Simulation summary

- C14H12N2NiO2 (space group P21/c): r²SCAN+rVV10 shifted to the HSE06 gap threshold energy for direct absorption of 1 per micrometer 3.00 eV, theoretical onset energy in excess of the band gap Eg 0.03 eV, threshold energy for direct absorption of 10 per micrometer 3.27 eV, direct optical absorption coefficient α at λ = 589 nm 0.00 per μm, ideal solar cell efficiency for a 0.5 μm thick absorber with direct absorption only 4.1 %
- Ca2SnRuO6 (space group No. 14): r2SCAN electron effective mass along the b axis 3.6 m₀, electron eff. mass (14° off the (100) normal) 4.0 m₀, electron effective mass at 14° from the c axis 8.3 m₀
- Ca2MgAl2 (space group Immm): r2SCAN intensity reflection coefficient at 450 nm 59 %, intensity reflection coefficient at 550 nm 66 %, intensity reflection coefficient at 633 nm 70 %, intensity reflection coefficient at 650 nm 70 %
- PdCuO2 (space group No. 12): MACE-MPA-0 (machine-learned potential) heat of formation -0.5 eV per atom